Simulation summary

orthorhombic MnGeO$_{3}$ (Pbca) by rVV10 => spin moment per Mn atom 4.00 μB; vs measured: ordered moment = 4.27 μB (orthopyroxene (enstatite type), for Mn, 1.1 K, second Mn sublattice, neutron diffraction)